First-principles data

AgTe3 [Im-3m]; r2SCAN+rVV10; Raman efficiency dS/dΩ of the most intense line 0 ×10⁻⁹ per cm per sr; summed Raman efficiency ΣS_i (all peaks) 0 ×10⁻⁹ per cm per sr
AlTiN2 [P4/mmm, No. 123]; r2SCAN meta-GGA; Raman efficiency dS/dΩ of the most intense line 0 ×10⁻⁹ per cm per sr; summed Raman efficiency ΣS_i (all peaks) 0 ×10⁻⁹ per cm per sr
antiperovskite Ti3InC [Pm-3m, No. 221]; r2SCAN meta-GGA; Raman efficiency dS/dΩ of the most intense line 0 ×10⁻⁹ per cm per sr; summed Raman efficiency ΣS_i (all peaks) 0 ×10⁻⁹ per cm per sr